## C10H6CaN4O4 (space group I41/amd, #141)
r2SCAN+rVV10 results
highest phonon frequency ω_max: 3194 1/cm
⟨ω_ph⟩: 956 1/cm
Debye temperature θ_D from the average phonon frequency: 1834 K
width of the largest phonon bandgap: 1497 1/cm
zero-point energy (ZPE): 177.8 meV atom⁻¹
specific heat capacity at constant volume c_V (T = 298 K): 0.935 J/(g K)

## Na2Si2O5 (space group P21/c)
r2SCAN results
highest phonon frequency ω_max: 1172 1/cm
highest LO phonon frequency at Γ: 1172 1/cm
⟨ω_ph⟩: 458 1/cm
Debye temperature θ_D from the average phonon frequency: 879 K
width of the largest phonon bandgap: 160 1/cm
zero-point energy (ZPE): 85.2 meV atom⁻¹